formula; symmetry; theory; result
orthorhombic Y3LaB24; Pmmm, No. 47; DFT-r2SCAN; "shortest B–B bond length 1.63 angstrom; nearest-neighbour bond length d(Y–B) 2.98 angstrom; nearest-neighbour bond length d(La–B) 3.02 angstrom"
rhombohedral FeBaLi3N3; R-3, No. 148; DFT-r2SCAN; "nearest-neighbour bond length d(Fe–N) 1.72 angstrom; nearest-neighbour bond length d(Li–N) 2.04 angstrom; nearest-neighbour bond length d(Ba–N) 2.73 angstrom"
tetragonal GaFe5Sc2B2; P4/mbm, No. 127; DFT-r2SCAN; "nearest-neighbour bond length d(Fe–B) 2.14 angstrom; nearest-neighbour bond length d(Sc–B) 2.48 angstrom; nearest-neighbour bond length d(Fe–Ga) 2.57 angstrom"
rhombohedral Al3ZnSc4; R-3m, No. 166; DFT-r2SCAN; "nearest-neighbour bond length d(Sc–Zn) 2.87 angstrom; nearest-neighbour bond length d(Sc–Al) 2.89 angstrom"